Computed values

monoclinic MnMg5O6 (space group #12) was studied in r2SCAN+U, where its total spin moment equals 0.00 μB per formula unit. Within r²SCAN, CaNbO2N (space group Cc) is found to have a magnetic moment of 0.00 μB per formula unit. tetragonal BiCaNa (space group #129) was studied in GGA-PBE, where its total spin moment equals 0.00 μB/formula unit. Ba3Rh3Tl (space group Cmcm) was studied in r²SCAN, where its net magnetic moment equals 0.00 μB per formula unit. tetragonal Ru3La2Si3 (space group #129) was studied in r²SCAN, where its total spin moment equals 0.00 μB/formula unit. TiTa3Si2 (space group Cmmm) was studied in GGA-PBEsol, where its net magnetic moment equals 0.00 μB/formula unit. Within r²SCAN, cubic CuK3O (space group #221) is found to have a magnetic moment per formula unit of 0.00 μB. LiInGeO4 (space group P4122) was studied in r2SCAN+rVV10, where its magnetic moment equals 0.00 μB/formula unit.